DFT results

ZnV3 (Pm-3n, No. 223) / r²SCAN / ρ: 6.57 g/cm³ / E_hull (compound itself excluded from the hull): 27 meV/atom / cohesive energy of the solid: 3.89 eV per atom / DOS at the Fermi level: 1.12 per eV per atom
Ni14CrTa (P4/mmm, No. 123) / r²SCAN / saturation magnetic polarisation J_s: 0.38 T / spin polarization P at the Fermi energy: -70 %
strontium yttrium tantalate (Sr2YTaO6) (P21/c, No. 14), point defect V_Y / r2SCAN with HSE06 band edges / charge-state transition level (+3/+2) under the CBM: 4.49 eV / charge-state transition level (+2/+1) under the CBM: 4.10 eV / charge-state transition level (-2/-3) referenced to the VBM: 1.51 eV
Al2Ga2PSb3 (Pmm2, No. 25) / GAM / calculated bandgap: 0.2 eV
Cu9Mg2Yb (P63/mmc, No. 194) / r²SCAN / bulk modulus: 108 GPa
CaYBO6C (P2/c, No. 13) / r²SCAN / elastic shear modulus: 35 GPa / Young modulus: 93 GPa
ZnCoPdO4 (Imma), at 600 K / r2SCAN+U / lattice contribution to the thermal conductivity along a within one grain of size 100 nm: 5.2 W m⁻¹ K⁻¹ / phonon thermal conductivity in the b direction inside one 100 nm grain: 7.8 W m⁻¹ K⁻¹ / κ_L along c in a single 100 nm grain: 5.1 W m⁻¹ K⁻¹
Ir5PdS8 (F-43m, No. 216) / r²SCAN / elastic shear modulus: 31.5 GPa / Young modulus: 88.4 GPa / Poisson's ratio ν: 0.40 / ρ: 9.12 g/cm³ / inverse volume compressibility: 151 GPa / A^U: 0.16